PBEsol gives rhombohedral AlGaN$_{2}$ (R$\bar{3}$m, no. 166) a volume of the conventional unit cell (hexagonal axes) of 212.3 Å³ and a number of atoms in the cell of 24.